DFT results

Formula  Symmetry  Functional  Volume of the conventional unit cell [Å³]  Number of formula units Z
Sc-Co-Al-Ga compound Sc3CoAl3Ga2  P-62m  HSE06  153.2  1